Within r²SCAN, SrScO4B [Pnma, orthorhombic] is found to have a vibrational free energy (50 K) of 84 meV/atom, a vibrational free energy (100 K) of 82 meV/atom, a vibrational free energy (200 K) of 74 meV/atom, a vibrational free energy (298 K) of 60 meV/atom, a vibrational free energy (600 K) of -19 meV/atom and a vibrational free energy (1000 K) of -175 meV/atom.
K2S2O7 [C2/c] was studied in r²SCAN, where its vibrational free energy (50 K) equals 86 meV/atom, its vibrational free energy (100 K) equals 83 meV/atom, its vibrational free energy (200 K) equals 70 meV/atom, its vibrational free energy (298 K) equals 50 meV/atom, its vibrational free energy (600 K) equals -43 meV/atom and its vibrational free energy (1000 K) equals -217 meV/atom.
lithium guanidinate (CH4LiN3) [P2_1/c, monoclinic] was studied in r²SCAN+rVV10, where its vibrational free energy (50 K) equals 210 meV/atom, its vibrational free energy (100 K) equals 209 meV/atom, its vibrational free energy (200 K) equals 205 meV/atom, its vibrational free energy (298 K) equals 198 meV/atom, its vibrational free energy (600 K) equals 154 meV/atom and its vibrational free energy (1000 K) equals 58 meV/atom.
Ti7MnSr7BaO24 [R3m, rhombohedral] was studied in r²SCAN+U, where its vibrational free energy (50 K) equals 59 meV/atom, its vibrational free energy (100 K) equals 58 meV/atom, its vibrational free energy (200 K) equals 47 meV/atom, its vibrational free energy (298 K) equals 29 meV/atom, its vibrational free energy (600 K) equals -65 meV/atom and its vibrational free energy (1000 K) equals -246 meV/atom.
RuP3O9 [P-1, triclinic] was studied in r²SCAN, where its vibrational free energy (50 K) equals 101 meV/atom, its vibrational free energy (100 K) equals 99 meV/atom, its vibrational free energy (200 K) equals 93 meV/atom, its vibrational free energy (298 K) equals 81 meV/atom, its vibrational free energy (600 K) equals 14 meV/atom and its vibrational free energy (1000 K) equals -125 meV/atom.
CuAu-ordered In0.5Ga0.5Sb was studied in r²SCAN+rVV10, where its vibrational free energy (50 K) equals 23 meV/atom, its vibrational free energy (100 K) equals 17 meV/atom, its vibrational free energy (200 K) equals -9 meV/atom, its vibrational free energy (298 K) equals -46 meV/atom, its vibrational free energy (600 K) equals -204 meV/atom and its vibrational free energy (1000 K) equals -472 meV/atom.
SrCs4I6 [R-3c, rhombohedral] was studied in r²SCAN+rVV10, where its vibrational free energy (50 K) equals 8 meV/atom, its vibrational free energy (100 K) equals -6 meV/atom, its vibrational free energy (200 K) equals -48 meV/atom, its vibrational free energy (298 K) equals -103 meV/atom, its vibrational free energy (600 K) equals -317 meV/atom and its vibrational free energy (1000 K) equals -660 meV/atom.
Within r²SCAN+rVV10, USr3S6 [R-3c, rhombohedral] is found to have a vibrational free energy (50 K) of 31 meV/atom, a vibrational free energy (100 K) of 27 meV/atom, a vibrational free energy (200 K) of 7 meV/atom, a vibrational free energy (298 K) of -24 meV/atom, a vibrational free energy (600 K) of -160 meV/atom and a vibrational free energy (1000 K) of -401 meV/atom.
antifluorite dirubidium sulfide was studied in r²SCAN+rVV10, where its vibrational free energy (50 K) equals 17 meV/atom, its vibrational free energy (100 K) equals 9 meV/atom, its vibrational free energy (200 K) equals -22 meV/atom, its vibrational free energy (298 K) equals -65 meV/atom, its vibrational free energy (600 K) equals -240 meV/atom and its vibrational free energy (1000 K) equals -533 meV/atom.
Within r²SCAN, ZnMgNI [Pnma, orthorhombic] is found to have a vibrational free energy (50 K) of 47 meV/atom, a vibrational free energy (100 K) of 43 meV/atom, a vibrational free energy (200 K) of 24 meV/atom, a vibrational free energy (298 K) of -4 meV/atom, a vibrational free energy (600 K) of -128 meV/atom and a vibrational free energy (1000 K) of -350 meV/atom.